DFT results

We ran PBEsol on monoclinic Zr2HgI2Br2 (C2/m) and found that its conventional cell volume (14 atoms) is 439.5 Å³.
We ran r2SCAN on cubic Co3CuAl4 (Im-3m) and found that its conventional cell volume (16 atoms) is 188.5 Å³.
When monoclinic AgZnAsS3 (Cc) is calculated with r2SCAN, the conventional cell volume is 503.5 Å³ and the number of formula units Z is 4.
We ran r2SCAN on monoclinic Ca8Zn2Ga (Cm) and found that its conventional cell volume (Z = 2) is 742.7 Å³.
We ran rigid-ion Morse (force field) on hexagonal Mg4ScAlO7 (P6_3/mmc) and found that its conventional cell volume is 295.2 Å³ and its number of formula units Z is 2.
We ran PBEsol on ScAl2Rh (P4/mmm) and found that its conventional cell volume is 63.18 Å³ and its number of atoms in the cell is 4.
When NbSn2S3Se3 (P3m1) is calculated with LDA, the conventional cell volume (9 atoms) is 194.6 Å³.
When orthorhombic PbCdSn2Te4 (Pmmm) is calculated with optB88-vdW, the conventional cell volume (Z = 1) is 258.8 Å³ and the volume per atom is 32.35 Å³.
When tetragonal CsKAgScCl6 (P4/nmm) is calculated with PBEsol, the conventional cell volume (Z = 2) is 538.1 Å³ and the volume per atom is 26.91 Å³.
We ran PBEsol on monoclinic Ti2PdPt (C2/m) and found that its conventional cell volume (Z = 4) is 241.2 Å³.
We ran PBEsol on orthorhombic ordered MnP0.5As0.5 (Pmn2_1) and found that its conventional cell volume is 100.6 Å³, its number of atoms in the cell is 8 and its volume per atom is 12.57 Å³.
We ran LDA+SOC on Cd2Hg2SSe3 (P3m1) and found that its conventional cell volume is 211.9 Å³ and its number of atoms in the cell is 8.